DFT results

BaScAgTeSe2 in Cmc21 by DFT (r2SCAN) => mean interatomic distance between tellurium and its 3 nearest neighbouring atoms 2.917 angstrom